According to r2SCAN meta-GGA, HfCuGa [P6<sub>3</sub>/mmc, no. 194] has a unit cell volume of 95.82 Å³, a number of formula units Z of 2 and a volume per atom of 15.97 Å³. According to r²SCAN+D3(BJ), ScAlSe3 [P3m1] has a unit cell volume (5 atoms) of 122.1 Å³. According to r²SCAN+rVV10, HfBi<sub>2</sub> [I4/mmm, no. 139] has a unit cell volume (6 atoms) of 168.6 Å³ and a volume per atom of 28.10 Å³. According to OFR2, TaNb<sub>2</sub>W<sub>3</sub> [P4/mmm, no. 123] has a unit cell volume (6 atoms) of 99.52 Å³. According to r2SCAN meta-GGA, Ca3PbN [Pnma] has a unit cell volume of 492.6 Å³ and a number of atoms in the cell of 20. According to MS2, Rh<sub>3</sub>InGaS<sub>2</sub> [R-3m, no. 166] has a unit cell volume (hexagonal axes, 21 atoms) of 350.1 Å³. According to rev-vdW-DF2, VSeTe [P3m1, no. 156] has a unit cell volume (Z = 3) of 200.5 Å³. At the r²SCAN+rVV10 level, Rb4BaS3 [Imm2] shows a unit cell volume of 661.3 Å³ and a number of formula units Z of 2. At the r2SCAN meta-GGA level, La<sub>3</sub>Cu<sub>2</sub>Zn [Cmmm, no. 65] shows a unit cell volume of 299.2 Å³ and a number of atoms in the cell of 12. At the r²SCAN+rVV10 level, AlAsSe<sub>3</sub> [Cmc2<sub>1</sub>, no. 36] shows a unit cell volume of 492.4 Å³, a number of atoms in the cell of 20 and a volume per atom of 24.62 Å³. At the MACE-MPA-0 (machine-learned potential) level, Ru<sub>4</sub>Rh<sub>3</sub>Ni [P-6m2, no. 187] shows a unit cell volume (8 atoms) of 109.2 Å³. According to PET-OMat-S (machine-learned potential), Ta<sub>3</sub>Zr<sub>5</sub>Si<sub>8</sub> [Pmm2, no. 25] has a unit cell volume of 280.5 Å³, a number of formula units Z of 1 and a volume per atom of 17.53 Å³. According to r2SCAN meta-GGA, ScN [P63/mmc] has a unit cell volume (8 atoms) of 91.20 Å³ and a volume per atom of 11.40 Å³. According to HSEsol, CrCu<sub>5</sub> [Cmmm, no. 65] (remark: not the ground state) has a unit cell volume (Z = 2) of 147.0 Å³ and a volume per atom of 12.25 Å³. According to vdW-DF-C09, 1T-NbTe<sub>2</sub> has a unit cell volume (Z = 1) of 79.02 Å³. According to PET-OMAD-S (machine-learned potential), V<sub>3</sub>Co<sub>7</sub> [C2/m, no. 12] has a unit cell volume (20 atoms) of 212.1 Å³. At the HSE06 hybrid DFT level, CaAg<sub>3</sub>Ga<sub>2</sub> [Cmmm, no. 65] shows a unit cell volume of 239.5 Å³ and a number of formula units Z of 2. At the PET-OMat-S (machine-learned potential) level, Ta<sub>5</sub>NbC<sub>6</sub> [Pmmm, no. 47] shows a unit cell volume (12 atoms) of 135.1 Å³ and a volume per atom of 11.26 Å³. At the r2SCAN meta-GGA level, Pd<sub>3</sub>Zn<sub>4</sub> [R-3, no. 148] shows a unit cell volume (hexagonal axes, 42 atoms) of 587.6 Å³ and a volume per atom of 13.99 Å³. At the r2SCAN meta-GGA level, KOH [P2<sub>1</sub>/c, no. 14] shows a unit cell volume (Z = 4) of 163.1 Å³ and a volume per atom of 13.59 Å³. At the DFT (PBE) level, Ba<sub>2</sub>ZrTiO<sub>6</sub> [P4mm, no. 99] shows a unit cell volume of 141.0 Å³ and a number of formula units Z of 1. According to DFT-LDA, rock-salt HfN [Fm-3m, no. 225] has a unit cell volume of 89.15 Å³, a number of atoms in the cell of 8 and a volume per atom of 11.14 Å³. At the r2SCAN meta-GGA level, AgCuO<sub>2</sub> [P6<sub>3</sub>/mmc, no. 194] shows a unit cell volume of 93.60 Å³ and a number of atoms in the cell of 8. According to DFT (PBEsol), CdRhTe [F-43m] has a unit cell volume (Z = 4) of 252.0 Å³ and a volume per atom of 21.00 Å³.